DFT results

Formula, Symmetry, Case, Functional, Result
Sc6Sb2P, No. 189, -, r2SCAN meta-GGA, hyperbolic bandwidth 0.00 eV; avg. Im ε_inter for λ from 800 to 2500 nm 24
NaGe6As6, C2/m, -, r2SCAN meta-GGA, 450 nm reflectance 39 %; 550 nm reflectance 35 %; 633 nm reflectance 33 %; 650 nm reflectance 32 %
sodium hexafluorotitanate (Na2TiF6), No. 162, constrained to the Ag2TiF6 lattice, DFT (PBEsol), VRH shear modulus G 15.79 GPa; E_VRH 38.76 GPa; single-crystal elastic constant C11 41.49 GPa; single-crystal elastic constant C12 12.63 GPa; single-crystal elastic constant C13 12.91 GPa
Ni-Rh-Ga compound Ni2RhGa, No. 123, -, r2SCAN meta-GGA, unscreened Drude ħω_p 5.24 eV; minimum Drude plasma frequency over polarization directions 4.58 eV; energy of the lowest plasmon mode 16.81 eV; localized surface plasmon resonance quality factor −ε1/ε2 at 633 nm 0.09; solar absorptance of an opaque sample 36 %; visible light transmittance of a 10 nm film 19 %
ytterbium chromium manganese phosphide (YbCrMnP2), No. 119, -, r2SCAN meta-GGA, Yb spin moment magnitude (with SOC) 0.15 μ_B; Cr spin moment magnitude (with SOC) 2.63 μ_B; Mn spin moment magnitude (with SOC) 3.34 μ_B; net spin moment with SOC 0.81 μB per formula unit
hafnium aluminum silicide (Hf4AlSi), No. 97, -, r2SCAN meta-GGA, modulus of elasticity in shear 87.4 GPa; modulus of elasticity 215 GPa; Poisson's ratio σ 0.23; calculated density 11 g/cm^3; bulk modulus (K) 132 GPa; universal anisotropy factor AU 0.23
KNa2PSe4, No. 114, -, r²SCAN+rVV10, calculated band gap 1.7 eV
CaPt3As, P4/nmm, -, r2SCAN meta-GGA, incompressibility 142 GPa
NaH2AsO4·H2O, P212121, -, r2SCAN meta-GGA, absolute value of the nuclear quadrupole coupling constant of arsenic 75.7 MHz; highest nuclear quadrupole resonance frequency of arsenic 41.3 MHz
Ca-Au-Ga compound Ca2Au5Ga3, No. 115, -, r2SCAN meta-GGA, density of states at the Fermi energy 0.32 per eV per atom
antifluorite dimagnesium carbide, -, "(111) facet, terminated by Mg over C, from the bulk band edges", r2SCAN meta-GGA, surface electron affinity 1.9 eV
hafnium titanium nickel arsenide (HfTi2Ni4As4), No. 6, -, r2SCAN meta-GGA, density of states at the Fermi energy 0.23 per eV per atom